DFT results

[TASK] yttrium(III) sulfide (space group Pbcn, orthorhombic): theoretical smallest vertical gap minus fundamental gap at the TASK level = 0.09 eV
[TASK] SrCu2GeSe4 (space group Ama2, orthorhombic): theoretical smallest vertical gap minus fundamental gap at the TASK level = 0.16 eV